intermetallic HfZr2Pt (#123); r²SCAN; bulk elastic modulus: 131 GPa